{"formula": "monoclinic La₃Ag₂Ga₄", "sg": "#12", "xc": "r2SCAN", "volume per atom [Å3/atom]": 23.8}